MgHgS2 (I-42d) was studied in DFT (r2SCAN), where its hull distance equals 36 meV atom⁻¹, its cohesive energy equals 2.94 eV/atom, its crystallographic density D_x equals 4.95 g/cc and its formation energy per atom including spin-orbit coupling equals -0.930 eV/atom.
PuNiK2O6 (#139) was studied in r2SCAN+U, where its hull distance equals 76 meV atom⁻¹, its crystallographic density D_x equals 6.13 g/cc and its formation energy per atom including spin-orbit coupling equals -2.046 eV/atom.
Within r2SCAN+rVV10, C15H13Cl2CoN5S (#2) is found to have a hull distance of 321 meV atom⁻¹, a cohesive energy of 4.89 eV/atom and a crystallographic density D_x of 1.62 g/cc.
Within r2SCAN+U, Al2NiGeO6 (#146) is found to have a hull distance of 38 meV atom⁻¹ and a crystallographic density D_x of 5.18 g/cc.
Within r2SCAN+U, MoK2Cl2F4 (#12) is found to have a hull distance of 0.0 meV atom⁻¹ and a crystallographic density D_x of 2.33 g/cc.
Sr2CrF8 (C2/m) was studied in r2SCAN+U, where its hull distance equals 17 meV atom⁻¹ and its crystallographic density D_x equals 3.85 g/cc.
Ag2SeO3 (#14) was studied in DFT (r2SCAN), where its hull distance equals 0.0 meV atom⁻¹, its cohesive energy equals 3.36 eV/atom and its crystallographic density D_x equals 6.53 g/cc. In the lab, it shows a density of 5.93 g/cm³ (298 K).
Within r2SCAN+U, WAc2LiO6 (#14) is found to have a hull distance of 0.0 meV atom⁻¹ and a crystallographic density D_x of 9.32 g/cc.